Calculated properties

compound	symmetry	case	functional	remark	result
CuInSiS4	I-4, no. 82	-1% biaxial strain in the (001) plane	DFT-r2SCAN	without LO-TO splitting	highest Γ-point phonon frequency 519 cm^-1
Gd2ZnPo2O6(SO4)2	P-1	-	DFT-r2SCAN	-	max. atomic-sphere spin moment m_s 6.85 μ_B